Calculated properties

Formula  Space group  Method  Remark  Result
sinoite (Si2N2O)  -  PBEsol  -  volume of the unit cell 240.0 Å³; number of atoms in the cell 20; volume per atom 12.00 Å³
vacancy-ordered double perovskite Rb2TiBr6  -  r2SCAN  -  volume of the unit cell (Z = 4) 1175 Å³
IrCo4 intermetallic  #166  PET-OMat-S (machine-learned potential)  -  unit cell volume (hexagonal axes, Z = 3) 178.7 Å³
tungsten molybdenum oxide W3MoO12  #75  PBE  -  unit cell volume (16 atoms) 227.4 Å³
lanthanum platinum germanide LaPtGe2  #71  r2SCAN  -  cell volume 668.2 Å³; number of atoms in the cell 32; volume per atom 20.88 Å³
NaOCN  #160  PBE0  -  volume of the unit cell (hexagonal axes, Z = 3) 173.5 Å³; volume per atom 14.46 Å³
iron aluminum silicide Fe4AlSi3  #123  r2SCAN  -  volume of the unit cell (8 atoms) 83.04 Å³
(C4H4N2)(As4O6)2  #12  HSE06+D3  -  cell volume 916.2 Å³; number of atoms in the cell 60; volume per atom 15.27 Å³
indium gallium sulfide InGaS2  #12  r2SCAN  -  volume of the conventional unit cell (16 atoms) 391.4 Å³; volume per atom 24.46 Å³
ZrSn intermetallic  #225  r²SCAN+rVV10  -  unit-cell volume 197.3 Å³; number of formula units Z 4
barium calcium tin antimonide BaCaSnSb2  #36  PBEsol  -  cell volume V 683.0 Å³; number of formula units Z 4
Hf2Zr2CN  #65  r²SCAN+SOC  -  conventional cell volume 194.4 Å³; number of formula units Z 2; volume per atom 16.20 Å³
tantalum zirconium carbide TaZrC  #157  GAM  -  cell volume 136.0 Å³; number of formula units Z 3
Sr6Mg3ZnCu2 intermetallic  #65  PBEsol  -  unit cell volume (24 atoms) 726.2 Å³
TiTaRuAl5 intermetallic  #123  PBEsol  -  volume of the unit cell 121.0 Å³; number of formula units Z 1; volume per atom 15.12 Å³
zirconium niobium aluminum carbide Zr3NbAl2C2  #156  HSE06  -  unit cell volume (Z = 1) 131.2 Å³
VAg8  I4/mmm  PBEsol  -  cell volume 298.0 Å³; number of atoms in the cell 18
Hf2RhAl3  R-3m  r²SCAN+rVV10  -  cell volume V (hexagonal axes, 18 atoms) 297.5 Å³
defect chalcopyrite ZnGa2Se4  I-4  PET-OMat-S (machine-learned potential)  -  unit cell volume (Z = 2) 351.7 Å³; volume per atom 25.12 Å³
tantalum titanium oxide TaTiO4  #47  PBEsol  doubtful  volume of the conventional unit cell (12 atoms) 133.7 Å³
BaCu2B2O6  #140  PBE  not the ground state  cell volume V (Z = 4) 628.3 Å³
thallium indium bromide TlIn2Br3  #63  optB86b-vdW  -  unit cell volume (Z = 4) 777.6 Å³; volume per atom 32.40 Å³
TiNbMo2 intermetallic  #10  PBEsol  -  volume of the unit cell 63.42 Å³; number of formula units Z 1
Sr2AsBr  #166  r²SCAN+rVV10  -  conventional cell volume (hexagonal axes) 390.4 Å³; number of formula units Z 3